Calculated properties

LiAg5Sb2O8 (P-4) was studied in MACE-MPA-0 (machine-learned potential), where its cell volume (16 atoms) equals 249.0 Å³ and its volume per atom equals 15.56 Å³. Ga2AlNAs2 (P3m1) was studied in WC, where its cell volume equals 112.4 Å³, its number of formula units Z equals 1 and its volume per atom equals 18.74 Å³.